| Crystal | Space group | Functional | Result |
|---|---|---|---|
| Li2Sn(BO3)2 | P-3, No. 147 | r²SCAN+rVV10 | ΔE_hull 72 meV/atom; cohesive energy of the solid 5.66 eV/atom; crystal density 3.68 g cm⁻³; formation enthalpy with spin-orbit coupling -2.352 eV/atom |
| HfNb2C3 | P-3m1 | DFT (r2SCAN) | frequency of the lowest Γ-point optical mode (negative values denote imaginary frequencies) 98.14 1/cm |
| iridium tin germanide Ir3Sn2Ge2 | C2/m, No. 12 | DFT (r2SCAN) | DOS at E_F 0.50 per eV per atom |
| Sn4SF6 | Cmc21, No. 36 | hybrid DFT (HSE06) | calculated band gap 3.18 eV |